DFT results

* Np₂AgRb₃O₉ [P-3m1, #164]: r2SCAN minimum neptunium–oxygen bond distance d_min 1.93 Å, minimum silver–oxygen bond distance d_min 2.43 Å, minimum rubidium–oxygen bond distance d_min 3.01 Å